Computed values

When Pr<sub>3</sub>SbTe<sub>2</sub> (space group Immm) (wavelength: 633, thickness: 10) is calculated with GGA-PBEsol, the a* − b* is 1.8.